{"formula": "Ge3La4Mg2Pt", "sg": "Immm", "xc": "DFT (PBE)", "density [g/cm³]": 6.48, "energy above competing phases [meV/atom]": 45, "cohesive energy [eV/atom]": 4.45, "states at Fermi level [per eV per atom]": 0.74}